Task: estimate the a learned potential, quasi-harmonic to first order, at constant pressure, on a structure that the potential relaxed and DFT didn't result for LiNi₃O₄ (space group Pm3̄m, #221).
Answer: C_p at 300 K (MLIP) 163.2 J/(mol K)

Task: estimate the a learned potential, quasi-harmonic to first order, at constant pressure, on a structure that the potential relaxed and DFT didn't result for Al3Ge5Si2As2 (space group P-4m2).
Answer: C_p at 300 K (MLIP) 265 J/(mol K)

Task: estimate the a learned potential, quasi-harmonic to first order, at constant pressure, on a structure that the potential relaxed and DFT didn't result for Ca₄ScRh₆P₆ (space group Im3̄m, #229).
Answer: C_p at 300 K (MLIP) 389 J/(mol K)

Task: estimate the PET-OMAD, quasi-harmonic to first order, at constant pressure (on a structure that the potential relaxed and DFT didn't) result for NbSbO₄F₂ (space group Ima2, #46).
Answer: C_p at 300 K (MLIP) 154.4 J/(mol K)

Q: What does PET-MAD, quasi-harmonic to first order, at constant pressure (on a structure that the potential relaxed and DFT didn't) give for PaOsSb (space group F-43m)?
A: The C_p at 300 K (MLIP) is 74.4 J/(mol K).

Task: estimate the PET-OMAD, quasi-harmonic to first order, at constant pressure, on a structure that the potential relaxed and DFT didn't result for AgZnIn₄ (space group I422, #97).
Answer: C_p at 300 K (MLIP) 160.8 J/(mol K)

Task: estimate the a learned potential, quasi-harmonic to first order, at constant pressure, on a structure that the potential relaxed and DFT didn't result for Nb5Ga4 (space group P63/mcm).
Answer: C_p at 300 K (MLIP) 211.5 J/(mol K)

Q: What does PET-MAD, quasi-harmonic to first order, at constant pressure (on a structure that the potential relaxed and DFT didn't) give for Hf₆OsSb₂ (space group P6̄2m, #189)?
A: The C_p at 300 K (MLIP) is 220.5 J/(mol K).